DFT results

barium copper tantalum selenide (BaCuTaSe4) (P21/m) by r²SCAN+rVV10 => zz component of the Ba electric-field-gradient tensor in its principal axis system 3.32 ×10²¹ V/m², asymmetry parameter of the electric field gradient at Ba 0.83, absolute value of eQV_zz/h at the barium nucleus 18.9 MHz, frequency of the uppermost Ba NQR line 10.5 MHz, zz component of the Cu electric-field-gradient tensor in its principal axis system -2.18 ×10²¹ V/m², asymmetry parameter of the electric field gradient at Cu 0.13
Ti6CO2 (Pnnm) by r2SCAN => zz component of the C electric-field-gradient tensor in its principal axis system -0.45 ×10²¹ V/m², asymmetry parameter of the electric field gradient at C 0.25, zz component of the O electric-field-gradient tensor in its principal axis system 0.41 ×10²¹ V/m², asymmetry parameter of the electric field gradient at O 0.65, absolute value of eQV_zz/h at the oxygen nucleus 0.254 MHz, frequency of the uppermost O NQR line 0.071 MHz
C11H17ClPd (P-1) by r²SCAN+rVV10 => zz component of the Cl electric-field-gradient tensor in its principal axis system 8.04 ×10²¹ V/m², asymmetry parameter of the electric field gradient at Cl 0.99, absolute value of eQV_zz/h at the chlorine nucleus 15.9 MHz, frequency of the uppermost Cl NQR line 9.15 MHz
sodium cadmium actinium bromide (NaCdAcBr6) (P-31c) by r²SCAN+rVV10 => zz component of the Ac electric-field-gradient tensor in its principal axis system 9.12 ×10²¹ V/m², asymmetry parameter of the electric field gradient at Ac 0.00, zz component of the Br electric-field-gradient tensor in its principal axis system 13.4 ×10²¹ V/m², asymmetry parameter of the electric field gradient at Br 0.99, absolute value of eQV_zz/h at the bromine nucleus 99.9 MHz, frequency of the uppermost Br NQR line 57.6 MHz
lanthanum rhenium bromide (La4ReBr5) (C2/m) by r²SCAN+rVV10 => zz component of the Re electric-field-gradient tensor in its principal axis system 50.1 ×10²¹ V/m², asymmetry parameter of the electric field gradient at Re 0.80, absolute value of eQV_zz/h at the rhenium nucleus 2349 MHz, frequency of the uppermost Re NQR line 642 MHz
Ca-Pd-Zn compound Ca2PdZn (P21/m) by r2SCAN => zz component of the Pd electric-field-gradient tensor in its principal axis system -3.81 ×10²¹ V/m², asymmetry parameter of the electric field gradient at Pd 0.94, absolute value of eQV_zz/h at the palladium nucleus 60.8 MHz, frequency of the uppermost Pd NQR line 16.3 MHz, zz component of the Zn electric-field-gradient tensor in its principal axis system 5.65 ×10²¹ V/m², asymmetry parameter of the electric field gradient at Zn 0.59
Ba-Mg-Ag compound Ba3Mg4Ag4 (Immm) by r2SCAN => zz component of the Mg electric-field-gradient tensor in its principal axis system -0.49 ×10²¹ V/m², asymmetry parameter of the electric field gradient at Mg 0.30, absolute value of eQV_zz/h at the magnesium nucleus 2.35 MHz, frequency of the uppermost Mg NQR line 0.692 MHz
LiCl·H2O (Cmcm) by r2SCAN => zz component of the O electric-field-gradient tensor in its principal axis system -13.8 ×10²¹ V/m², asymmetry parameter of the electric field gradient at O 0.77, absolute value of eQV_zz/h at the oxygen nucleus 8.57 MHz, frequency of the uppermost O NQR line 2.36 MHz, zz component of the H electric-field-gradient tensor in its principal axis system 3.63 ×10²¹ V/m², asymmetry parameter of the electric field gradient at H 0.13